DFT results

ZrPCl in P3m1, sheet, 2 layers by PET-OMAD-S+D3(BJ) (machine-learned potential) -> cleaving energy 0.61 J m⁻²
SnMoS4 in Cm, sheet, 1 layer by DFT (LDA) -> cleaving energy 0.43 J m⁻²
ordered Sn₀.₅Ge₀.₅Bi₂Te₄ in C2/m, ultrathin sheet, 2 layers by rev-vdW-DF2 -> cleaving energy 0.32 J m⁻²
4H-SnS₂ in P6₃mc, ultrathin sheet, 3 layers by MACE-MPA-0+D3(BJ) (machine-learned potential) -> cleaving energy 0.38 J m⁻²
ZrTiSe4 in P2/m, sheet, 3 layers by vdW-DF-C09 (remark: doubtful: it includes the strain energy of another functional's geometry) -> cleaving energy 0.46 J m⁻²
C in R3̄m, ultrathin sheet, 2 layers by DFT (LDA) -> cleaving energy 0.14 J m⁻²
NbWTe₄ in Pmn2₁, ultrathin sheet, 2 layers by PBE+D3(BJ) -> cleaving energy 0.71 J m⁻²
ordered Mo₀.₅W₀.₅S₂ in C2/m, ultrathin sheet, 1 layer by PBE+D3(BJ) -> cleaving energy 0.54 J m⁻²
MoSSe in Pm, sheet, 1 layer by PBE+D3(BJ) -> cleaving energy 0.57 J m⁻²
alpha-HgI₂ in P4₂/nmc, ultrathin sheet, 2 layers by PBE+D3(BJ) -> cleaving energy 0.24 J m⁻²
ZrS₂ in P3̄m1, ultrathin sheet, 5 layers by PET-OMat-S+D3(BJ) (machine-learned potential) -> cleaving energy 0.44 J m⁻²
Ga₃SeS₂ in C2/m, ultrathin sheet, 1 layer by PBE+D3(BJ) -> cleaving energy 0.29 J m⁻²
α-SnO in P4/nmm, sheet, 2 layers by PBE+D3(BJ) -> cleaving energy 0.57 J m⁻²
Zn₂NCl in P3m1, ultrathin sheet, 1 layer by PBE+D3(BJ) -> cleaving energy 0.35 J m⁻²
AuInSe₂ in R3m, ultrathin sheet, 1 layer by PBE+D3(BJ) -> cleaving energy 0.37 J m⁻²
Ta2ZnS4 in P-3m1, sheet, 2 layers by PBE+D3(BJ) -> cleaving energy 0.59 J m⁻²
GeSb₂Te₄ in R3m, ultrathin sheet, 1 layer by DFT (LDA) -> cleaving energy 0.33 J m⁻²
ordered InTe₀.₂₅Se₀.₂₅S₀.₅ in Cm, ultrathin sheet, 2 layers by r2SCAN+D3(BJ) -> cleaving energy 0.23 J m⁻²
WMoO6 in Pmc21, sheet, 2 layers by r2SCAN+rVV10 (remark: doubtful: it includes the strain energy of another functional's geometry) -> cleaving energy 0.45 J m⁻²
NbWS4 in Pm, sheet, 2 layers by PBE+D3(BJ) -> cleaving energy 0.65 J m⁻²
CrOCl in Pmmn, ultrathin sheet, 1 layer by vdW-DF-C09 -> cleaving energy 0.32 J m⁻²
BiSbS₃ in P2₁/m, ultrathin sheet, 1 layer by PBE+D3(BJ) -> cleaving energy 0.33 J m⁻²
γ-GaSe in R3m, sheet, 3 layers by MACE-MPA-0+D3(BJ) (machine-learned potential) -> cleaving energy 0.34 J m⁻²
NiClI in R3m, ultrathin sheet, 1 layer by rev-vdW-DF2 -> cleaving energy 0.29 J m⁻²